First-principles data

According to r2SCAN, SrIr2In2 intermetallic in I4/mmm, tetragonal has a temperature coefficient of resistance (TCR) at 300 K of 0.34 % per K, a volume resistivity at 77 K of 3.6 μΩ cm, a resistivity of a 8 nm nanowire along the most favorable of the three axes at 300 K of 31 μΩ cm, a current-weighted average electron MFP ⟨ℓ⟩ at 300 K of 11 nm, a Drude scattering time τ at 300 K of 14 fs and an electronic thermal conductivity from the Wiedemann–Franz law at 300 K of 42 W/m·K.
According to r2SCAN, Zr5CSb3 in P63/mcm, hexagonal has a temperature coefficient of resistance (TCR) at 300 K of 0.38 % per K, a volume resistivity at 77 K of 24 μΩ cm, a resistivity of a 8 nm nanowire along the most favorable of the three axes at 300 K of 110 μΩ cm, a current-weighted average electron MFP ⟨ℓ⟩ at 300 K of 1.9 nm, a Drude scattering time τ at 300 K of 6.2 fs and an electronic thermal conductivity from the Wiedemann–Franz law at 300 K of 4.6 W/m·K.
According to PBEsol + SOC, OsB2 in P63/mmc has a temperature coefficient of resistance (TCR) at 300 K of 0.40 % per K, a volume resistivity at 77 K of 6.8 μΩ cm, a resistivity of a 8 nm nanowire along the most favorable of the three axes at 300 K of 40 μΩ cm, a current-weighted average electron MFP ⟨ℓ⟩ at 300 K of 3.9 nm, a Drude scattering time τ at 300 K of 8.4 fs and an electronic thermal conductivity from the Wiedemann–Franz law at 300 K of 15 W/m·K.
According to r2SCAN, ZrSn2 intermetallic in Fddd, orthorhombic has a temperature coefficient of resistance (TCR) at 300 K of 0.35 % per K, a volume resistivity at 77 K of 2.7 μΩ cm, a resistivity of a 8 nm nanowire along the most favorable of the three axes at 300 K of 34 μΩ cm, a current-weighted average electron MFP ⟨ℓ⟩ at 300 K of 13 nm, a Drude scattering time τ at 300 K of 14 fs and an electronic thermal conductivity from the Wiedemann–Franz law at 300 K of 47 W/m·K.
At the r2SCAN level, the dysprosium cobalt carbide DyCoC2 in Amm2, orthorhombic shows a temperature coefficient of resistance (TCR) at 300 K of 0.45 % per K, a volume resistivity at 77 K of 5.0 μΩ cm, a resistivity of a 8 nm nanowire along the most favorable of the three axes at 300 K of 70 μΩ cm, a current-weighted average electron MFP ⟨ℓ⟩ at 300 K of 5.5 nm, a Drude scattering time τ at 300 K of 19 fs and an electronic thermal conductivity from the Wiedemann–Franz law at 300 K of 13 W/m·K.
At the r2SCAN level, the strontium palladium phosphide Sr2Pd3P3 in Immm, orthorhombic shows a temperature coefficient of resistance (TCR) at 300 K of 0.36 % per K, a volume resistivity at 77 K of 8.3 μΩ cm, a resistivity of a 8 nm nanowire along the most favorable of the three axes at 300 K of 50 μΩ cm, a current-weighted average electron MFP ⟨ℓ⟩ at 300 K of 6.8 nm, a Drude scattering time τ at 300 K of 11 fs and an electronic thermal conductivity from the Wiedemann–Franz law at 300 K of 15 W/m·K.
At the r2SCAN level, Tb2Au2In in P4/mbm shows a temperature coefficient of resistance (TCR) at 300 K of 0.34 % per K, a volume resistivity at 77 K of 12 μΩ cm, a resistivity of a 8 nm nanowire along the most favorable of the three axes at 300 K of 38 μΩ cm, a current-weighted average electron MFP ⟨ℓ⟩ at 300 K of 3.9 nm, a Drude scattering time τ at 300 K of 6.4 fs and an electronic thermal conductivity from the Wiedemann–Franz law at 300 K of 14 W/m·K.